{"formula": "ordered NaSr0.5Ca0.5Cl3", "sg": "R3", "xc": "r²SCAN + spin-orbit coupling", "valence-band spin splitting [meV]": 0.00, "spin-orbit-induced spin splitting in the conduction band [meV]": 0.00}
{"formula": "Mo3CaP", "sg": "R-3m", "xc": "r2SCAN meta-GGA", "average volume per atom [Å^3/atom]": 18.7}
{"formula": "MoTaO5", "sg": "C2/c", "xc": "r²SCAN+U", "b-axis hole effective mass [mₑ]": 0.79, "c-axis hole effective mass [mₑ]": 1.3, "hole effective mass along a* [mₑ]": 22}
{"formula": "YNa3Br6", "sg": "P21/c", "xc": "HSE06 hybrid DFT", "calculated Eg (direct) [eV]": 5.54, "calculated energy gap including spin-orbit interaction [eV]": 5.40, "calculated min. direct gap (incl. SOC) [eV]": 5.40}